{"compound": "Be2HgZnTe4", "space_group": "P3m1", "system": "(11-20) surface, 4.2 Å film", "method": "DFT (r2SCAN)", "surface ionisation energy [eV]": 5.93}
{"compound": "Zr8Mo", "space_group": "I4/mmm, #139", "method": "DFT (r2SCAN)", "computed band-gap energy [eV]": 0.00}
{"compound": "PdNiIn3", "space_group": "P3m1, #156", "method": "r2SCAN+rVV10", "D(E) averaged from about 0.2 eV below to about 0.2 eV above EF [states/eV per atom]": 0.293}
{"compound": "Li3NiFe3O8", "space_group": "R-3m, #166", "method": "r2SCAN+U shifted to the HSE06 gap", "refractive index extrapolated to infinite wavelength": 2.23, "optical permittivity ε_opt": 4.96, "589 nm refractive index": 2.37, "static electronic birefringence": 0.244, "birefringence (λ = 589 nm)": 0.300, "absorption threshold for vertical transitions at α = 1 μm⁻¹ [eV]": 2.88}